First-principles data

trigonal Ta2PdTe4 (tantalum palladium telluride) (P-3m1)
functional: r2SCAN+rVV10
total spin moment per formula unit: 0.00 μB

monoclinic Y10Ta4O25 (yttrium tantalum oxide) (Pm)
functional: r2SCAN+rVV10
magnetic moment: 0.00 μB/formula unit

cubic Ac-Ir compound AcIr2 (Fd-3m)
functional: r2SCAN meta-GGA
net moment: 0.00 μB/formula unit

monoclinic In5Se6 (indium selenide) (C2/m)
functional: r2SCAN+rVV10
magnetic moment: 0.00 μB per formula unit